DFT results

crystal; theory; remark; electron barrier height [eV]; hole barrier height [eV]
VPt/6H-SiC(0001) interface; r2SCAN with HSE06 band edges; this method failed its lab check; 1.53; 1.38